Q: What does r²SCAN, harmonic give for HoRu2B2 in Fddd?
A: The r2SCAN first phonon gap ω$_{top}$/ω$_{bottom}$ (no gap = 1) is 1.08, the zero-point energy (ZPE) calculated with r2SCAN is 57.7 meV atom⁻¹ and the r2SCAN vibrational entropy at 298 K is 127.5 J/(mol K).